Calculated properties

formula	space group	case	theory	remark	result
Ba6Ga4O15Sc2	Cc	-	r2SCAN meta-GGA	-	net magnetic moment μ 0.00 μB per atom
Mg0.25Zn0.75O/ZnO on GaN(10−10)	-	-	HSE06 + spin-orbit coupling	this method failed a lab check: barrier for holes	valence band offset (Mg0.25Zn0.75O relative to ZnO) -0.237 eV
Fe2MnNi(11-20) surface	P3m1	6.1 Å film	HSE06 hybrid DFT	doubtful: it includes the strain energy of another functional's geometry	E_surf 1.30 J/m2
Cs5F2NbS4	Amm2	-	r2SCAN+rVV10	-	effective mass of electrons along the crystallographic c axis 1.8 m₀; effective mass of electrons along the crystallographic b axis 5.2 m₀; electron effective mass along [100] 7.9 m₀